Simulation summary

DFT (r2SCAN) predicts that IrPdScSn (#216) has a colour CIELAB (L*) of 70, a colour CIELAB (a*) of -2, a colour CIELAB (b*) of 1 and a colour CIELAB (C*) of 2.
DFT (r2SCAN) predicts that Sc2NiCu3 (R-3m) has a colour CIELAB (L*) of 79, a colour CIELAB (a*) of 0.00, a colour CIELAB (b*) of 2 and a colour CIELAB (C*) of 2.
DFT (r2SCAN) predicts that Fe$_{4}$NiTa (#216) has a colour CIELAB (L*) of 82, a colour CIELAB (a*) of -1, a colour CIELAB (b*) of 6 and a colour CIELAB (C*) of 6.
DFT (r2SCAN) gives NO$_{2}$Sc$_{3}$ (#71) a colour CIELAB (L*) of 92, a colour CIELAB (a*) of -4, a colour CIELAB (b*) of 21 and a colour CIELAB (C*) of 22.
DFT (r2SCAN) gives Mg$_{23}$SiY$_{6}$ (#225) a colour CIELAB (L*) of 85, a colour CIELAB (a*) of 0.00, a colour CIELAB (b*) of -4 and a colour CIELAB (C*) of 4.
r²SCAN+rVV10 gives Se$_{2}$SnY$_{3}$ (#15) a colour CIELAB (L*) of 66, a colour CIELAB (a*) of -1, a colour CIELAB (b*) of -1 and a colour CIELAB (C*) of 2.
DFT (r2SCAN) predicts that CoIrRh$_{2}$ (#139) has a colour CIELAB (L*) of 90, a colour CIELAB (a*) of 0.00, a colour CIELAB (b*) of 1 and a colour CIELAB (C*) of 1.
DFT (r2SCAN) predicts that CGaTi$_{3}$ (#10) has a colour CIELAB (L*) of 76, a colour CIELAB (a*) of 0.00, a colour CIELAB (b*) of 2 and a colour CIELAB (C*) of 2.
DFT (r2SCAN) gives Ag6InGa (P4/mmm) a colour CIELAB (L*) of 95, a colour CIELAB (a*) of -5, a colour CIELAB (b*) of 14 and a colour CIELAB (C*) of 15.
DFT (r2SCAN) gives Rh3PdZn4 (I4/mmm) a colour CIELAB (L*) of 78, a colour CIELAB (a*) of -2, a colour CIELAB (b*) of 2 and a colour CIELAB (C*) of 3.
DFT (r2SCAN) predicts that Co$_{4}$TaTi$_{3}$ (#166) has a colour CIELAB (L*) of 75, a colour CIELAB (a*) of 1, a colour CIELAB (b*) of -3 and a colour CIELAB (C*) of 4.
r²SCAN+rVV10 predicts that Au$_{2}$BaBi$_{2}$ (#11) has a colour CIELAB (L*) of 75, a colour CIELAB (a*) of 2, a colour CIELAB (b*) of -4 and a colour CIELAB (C*) of 4.